Q: What does r2SCAN meta-GGA give for intermetallic SrCa₄Al₅Sn [P6̄m2]?
A: The density of states at the Fermi level with spin-orbit coupling is 0.37 per eV per atom.

Q: What does MS0 give for Cs₂KRbSe₆ (cesium potassium rubidium selenide) [Cm]?
A: The electron effective mass m* is 0.56 m0.

Q: What does HSE06 hybrid DFT give for InScO₂ (indium scandium oxide) [R3̄m]?
A: The frequency of the lowest Γ-point optical mode (negative values denote imaginary frequencies) is 115.4 cm-1.

Task: estimate the r2SCAN with HSE06 band edges result for nitrogen-site oxygen in magnesium cyanamide [P6₃/mmc].
Answer: 0–0 transition energy for hole capture starting from charge state 0 3.03 eV, relaxation energy for hole capture in charge state 0 2.40 eV, mean phonon energy Eph for capture of a hole by the 0 charge state 87 meV, lower bound on the electron–phonon coupling strength (Huang–Rhys S) for hole capture at defect charge 0 27.6 and classical barrier ΔEb for non-radiative hole capture in the 0 charge state 0.04 eV

Task: estimate the r2SCAN meta-GGA result for intermetallic BaSrAu₂ [P4/mmm].
Answer: G 16.9 GPa, elastic modulus (E) 44.6 GPa, Poisson's ratio 0.31, ρ_calc 8.68 g/cm^3, incompressibility K 40.0 GPa and universal elastic anisotropy index 0.03

Q: What does r2SCAN meta-GGA give for intermetallic Mg₈Ga₃Sn₂ [Cmmm]?
A: The mean Mg Bader volume is 8.1 Å3, the mean Ga Bader volume is 40.5 Å3 and the mean Sn Bader volume is 56.1 Å3.

Q: What does r2SCAN meta-GGA give for the a-SiO₂/RhTi interface (remark: a learned potential made the glass)?
A: The metal gate effective work function is 4.100 eV and the workfunction of the detached gate metal is 3.654 eV.

Q: What does r2SCAN meta-GGA give for a neutral Ge vacancy in Ca2SnGe3O9 [P-1]?
A: The ΔM_tot per vacancy is 0.00 μB.

Q: What does r2SCAN meta-GGA give for AgCuCdSiS₄ [I4̄]?
A: The Ag RMS displacement per axis at 0 K is 0.053 angstrom, the Cu RMS displacement per axis at 0 K is 0.055 angstrom, the Cd RMS displacement per axis at 0 K is 0.047 angstrom, the Si RMS displacement per axis at 0 K is 0.048 angstrom and the S RMS displacement per axis at 0 K is 0.052 angstrom.

Task: estimate the r2SCAN meta-GGA result for LiFeBr₄ (lithium iron bromide) [I4̄].
Answer: magnetization M 0.83 Bohr magnetons per atom

Task: estimate the HSE06 hybrid DFT result for a neutral bismuth self-interstitial in BaMgBiH (barium magnesium bismuth hydride) [P3m1] (vs. pure elements, 32 atoms/cell) (remark: doubtful: it includes the strain energy of another functional's geometry).
Answer: defect formation energy 3.56 eV

Q: What does HSE06 hybrid DFT give for Ba2Hf7O16 [R-3] (remark: without LO-TO splitting)?
A: The maximum zone-center phonon frequency (no LO-TO splitting) is 778 cm-1.